MgAgGa2 (I4/mmm) by r2SCAN → bulk elastic modulus 66 GPa
Zr6AgSn (Pm-3) by r2SCAN → bulk elastic modulus 106 GPa
ZrCo5 (P6/mmm) by MACE-MPA-0 (machine-learned potential) → bulk elastic modulus 185 GPa
Ta2ZnC (P6_3/mmc) by r2SCAN → bulk elastic modulus 197 GPa
Ta2Mo3 (I4/mmm) by r2SCAN → bulk elastic modulus 248 GPa
Pd3PtAu2 (Cmmm) by r2SCAN → bulk elastic modulus 186 GPa
Mg4RhPt (C2/m) by r2SCAN → bulk elastic modulus 70 GPa
Ca2AlWO6 (P2_1/c) by r2SCAN+U → bulk elastic modulus 189 GPa
Pd2Pt4In2B (I4/mmm) by r2SCAN → bulk elastic modulus 196 GPa
La2ScZrP4 (P2/m) by PET-OMAD-S (machine-learned potential) → bulk elastic modulus 91 GPa
PdAgCu (P3m1) by SevenNet-l3i5 (machine-learned potential) → bulk elastic modulus 134 GPa
Nb2CoAl3 (R-3m) by MACE-MPA-0 (machine-learned potential) → bulk elastic modulus 156 GPa